DFT results

Task: estimate the r²SCAN result for Zr3NiPd2Zn3 (P-62m).
Answer: energy above the convex hull 26 meV/atom, cohesive energy 4.34 eV/atom, density of states at the Fermi energy 0.70 per eV per atom, unrenormalized Sommerfeld coefficient γ0 14.94 mJ/(mol K²) and ρ 8.20 g/cm^3

Q: What does r²SCAN give for Mn5Co6Ru (Cmmm)?
A: The energy above the convex hull is 54 meV/atom, the cohesive energy is 4.34 eV/atom, the density of states at the Fermi energy is 0.69 per eV per atom, the unrenormalized Sommerfeld coefficient γ0 is 19.6 mJ/(mol K²) and the ρ is 8.49 g/cm^3.

Task: estimate the r²SCAN result for Zr3Tc2Au (P4/mmm).
Answer: energy above the convex hull 0.0 meV/atom, cohesive energy 6.03 eV/atom, density of states at the Fermi energy 0.66 per eV per atom, unrenormalized Sommerfeld coefficient γ0 9.30 mJ/(mol K²), ρ 10 g/cm^3 and spin-orbit-corrected formation energy per atom -0.535 eV/atom

Task: estimate the r²SCAN+rVV10 result for Te (C2/m).
Answer: energy above the convex hull 57 meV/atom, cohesive energy 2.45 eV/atom, density of states at the Fermi energy 0.16 per eV per atom, unrenormalized Sommerfeld coefficient γ0 0.38 mJ/(mol K²), ρ 6.62 g/cm^3 and spin-orbit-corrected formation energy per atom 0.052 eV/atom
Experiment gives Te (P3121) a cohesive energy of 46 kcal/mol (298 K). Experiment gives Te (amorphous) a formation enthalpy of 2.7 kcal/mol (298 K, amorphous precipitate). Experiment gives Te (trigonal, P3121) a density of 6.2 g/cm³.

Task: estimate the r²SCAN result for Ba3MgTe2O9 (P-3m1).
Answer: energy above the convex hull 96 meV/atom, cohesive energy 4.81 eV/atom, density of states at the Fermi energy 0.009 per eV per atom, unrenormalized Sommerfeld coefficient γ0 0.3 mJ/(mol K²), ρ 6.44 g/cm^3 and spin-orbit-corrected formation energy per atom -2.274 eV/atom

Q: What does r²SCAN+rVV10 give for BaZnBiF (P4/nmm)?
A: The energy above the convex hull is 0.0 meV/atom, the cohesive energy is 3.76 eV/atom, the density of states at the Fermi energy is 0.07 per eV per atom, the unrenormalized Sommerfeld coefficient γ0 is 0.72 mJ/(mol K²), the ρ is 7.28 g/cm^3 and the spin-orbit-corrected formation energy per atom is -1.906 eV/atom.

Q: What does r²SCAN give for LaPt3Ge2 (C2/m)?
A: The energy above the convex hull is 14 meV/atom, the cohesive energy is 5.71 eV/atom, the density of states at the Fermi energy is 0.51 per eV per atom, the unrenormalized Sommerfeld coefficient γ0 is 7.20 mJ/(mol K²), the ρ is 12.96 g/cm^3 and the spin-orbit-corrected formation energy per atom is -0.895 eV/atom.

Task: estimate the r²SCAN+rVV10 result for KGaGeTe3 (Cmcm).
Answer: energy above the convex hull 39 meV/atom, cohesive energy 3.13 eV/atom, density of states at the Fermi energy 0.019 per eV per atom, unrenormalized Sommerfeld coefficient γ0 0.24 mJ/(mol K²), ρ 5.02 g/cm^3 and spin-orbit-corrected formation energy per atom -0.536 eV/atom

Task: estimate the r²SCAN result for SrMnAl3 (Pm-3m).
Answer: energy above the convex hull 139 meV/atom, cohesive energy 3.33 eV/atom, density of states at the Fermi energy 0.09 per eV per atom, unrenormalized Sommerfeld coefficient γ0 1.00 mJ/(mol K²) and ρ 3.52 g/cm^3

Task: estimate the r²SCAN result for SrCa2Ag4 (Immm).
Answer: energy above the convex hull 10 meV/atom, cohesive energy 2.78 eV/atom, density of states at the Fermi energy 0.44 per eV per atom, unrenormalized Sommerfeld coefficient γ0 7.35 mJ/(mol K²) and ρ 5.30 g/cm^3

Q: What does r²SCAN+rVV10 give for Ac4ThP5 (I4/m)?
A: The energy above the convex hull is 9 meV/atom, the cohesive energy is 5.68 eV/atom, the density of states at the Fermi energy is 0.23 per eV per atom, the unrenormalized Sommerfeld coefficient γ0 is 5.3 mJ/(mol K²), the ρ is 7.26 g/cm^3 and the spin-orbit-corrected formation energy per atom is -1.738 eV/atom.

Task: estimate the r²SCAN result for MgMn4S8 (R-3m).
Answer: energy above the convex hull 32 meV/atom, cohesive energy 3.88 eV/atom, density of states at the Fermi energy 0.23 per eV per atom, unrenormalized Sommerfeld coefficient γ0 6.9 mJ/(mol K²) and ρ 3.32 g/cm^3

Q: What does r²SCAN give for Sc4Sb3 (I-43d)?
A: The energy above the convex hull is 16 meV/atom, the cohesive energy is 4.41 eV/atom, the density of states at the Fermi energy is 0.34 per eV per atom, the unrenormalized Sommerfeld coefficient γ0 is 5.60 mJ/(mol K²), the ρ is 5.47 g/cm^3 and the spin-orbit-corrected formation energy per atom is -1.020 eV/atom.

Task: estimate the r²SCAN+U+rVV10 result for RbCdFe2Cl8 (C2/m).
Answer: energy above the convex hull 83 meV/atom, density of states at the Fermi energy 0.68 per eV per atom, unrenormalized Sommerfeld coefficient γ0 19.2 mJ/(mol K²) and ρ 2.95 g/cm^3

Q: What does r²SCAN give for Cu2NiSiS4 (Fmm2)?
A: The energy above the convex hull is 11 meV/atom, the cohesive energy is 4.15 eV/atom, the density of states at the Fermi energy is 0.19 per eV per atom, the unrenormalized Sommerfeld coefficient γ0 is 3.68 mJ/(mol K²) and the ρ is 4.08 g/cm^3.

Task: estimate the r²SCAN result for Pr4Mg7Ge6 (C2/m).
Answer: energy above the convex hull 0.0 meV/atom, density of states at the Fermi energy 0.42 per eV per atom, unrenormalized Sommerfeld coefficient γ0 16.8 mJ/(mol K²) and ρ 4.92 g/cm^3